DFT results

| crystal | space group | functional | result |
|---|---|---|---|
| LaH2I | P-3m1, trigonal | r2SCAN+rVV10 | in-plane conduction-band effective mass 1.1 m_0; electron effective mass m_n* (density of states) 1.7 m_0; effective conduction band density of states (300 K) 5.5e+19 cm^-3; energy distance from the lowest conduction band to the next 0.90 eV; hole eff. mass 1.3 m_0; DOS effective mass m*_DOS (holes) 2.1 m_0 |
| C5H10Ag2N4S2 | P2/c | r2SCAN+rVV10 | in-plane conduction-band effective mass 1.5 m_0; electron effective mass m_n* (density of states) 2.1 m_0; effective conduction band density of states (300 K) 7.9e+19 cm^-3; energy distance from the lowest conduction band to the next 0.05 eV; hole eff. mass 3.4 m_0; effective mass of holes within the layers 2.6 m_0 |
| CaSb2F12 | C2, monoclinic | r2SCAN+rVV10 | in-plane conduction-band effective mass 0.87 m_0; electron effective mass m_n* (density of states) 0.83 m_0; effective conduction band density of states (300 K) 1.9e+19 cm^-3; energy distance from the lowest conduction band to the next 0.74 eV; hole eff. mass 16 m_0; effective mass of holes within the layers 10 m_0 |
| NiMn5Br12 | C2/m, monoclinic | r2SCAN+U+rVV10 | in-plane conduction-band effective mass 25 m_0; electron effective mass m_n* (density of states) 15 m_0; effective conduction band density of states (300 K) 1.4e+21 cm^-3; energy offset of the next same-spin conduction band 0.00 eV; ΔE from CBM to opposite-spin CBM 1.12 eV; hole eff. mass 2.3 m_0 |
| CoSbO2I | P21/m, monoclinic | r2SCAN+U+rVV10 | in-plane conduction-band effective mass 13 m_0; electron effective mass m_n* (density of states) 11 m_0; effective conduction band density of states (300 K) 9.5e+20 cm^-3; energy offset of the next same-spin conduction band 0.00 eV; hole eff. mass 1.2 m_0; effective mass of holes within the layers 0.85 m_0 |
| ZrVO2Cl2 | Pmm2 | r2SCAN+U+rVV10 | in-plane conduction-band effective mass 3.6 m_0; electron effective mass m_n* (density of states) 8.6 m_0; effective conduction band density of states (300 K) 6.3e+20 cm^-3; energy offset of the next same-spin conduction band 0.02 eV; hole eff. mass 27 m_0; effective mass of holes within the layers 18 m_0 |
| Pb2Pt3O8 | C2/m | r2SCAN+rVV10 | in-plane conduction-band effective mass 1.2 m_0; electron effective mass m_n* (density of states) 3.3 m_0; effective conduction band density of states (300 K) 1.5e+20 cm^-3; energy distance from the lowest conduction band to the next 0.07 eV; hole eff. mass 1.6 m_0; effective mass of holes within the layers 2.9 m_0 |
| dittmarite-type NH4CoPO4·H2O | - | r2SCAN+U+rVV10 | in-plane conduction-band effective mass 22 m_0; electron effective mass m_n* (density of states) 24 m_0; effective conduction band density of states (300 K) 2.9e+21 cm^-3; energy offset of the next same-spin conduction band 0.76 eV; hole eff. mass 3.1 m_0; effective mass of holes within the layers 2.0 m_0 |